Simulation summary

alpha-tungsten diphosphide | GGA-PBEsol | volume of the unit cell 173.3 Å³ | number of atoms in the cell 12
monoclinic NaNiCrP$_{2}$O$_{8}$ (space group No. 8) | r²SCAN+U | volume of the unit cell (Z = 2) 279.5 Å³
rhombohedral AgVS$_{2}$O$_{8}$ (space group No. 148) | r²SCAN+U | volume of the unit cell (hexagonal axes) 424.8 Å³ | number of formula units Z 3
rhombohedral GaZr$_{2}$C (space group No. 160) | r²SCAN | volume of the unit cell (hexagonal axes, Z = 3) 204.5 Å³